Computed values

Within DFT (r2SCAN), ScSi (scandium monosilicide) (Pnma, No. 62) is found to have an interband ε2 averaged over 800–2500 nm of 22.
Sc4Au3Al (R-3m) was studied in DFT (r2SCAN), where its interband ε2 averaged over 800–2500 nm equals 28.